Cs8Pt (space group I4/m), compare: mixture
functional: LDA against the same mixture relaxed again
formation energy with respect to competing phases (LDA): 67 meV atom⁻¹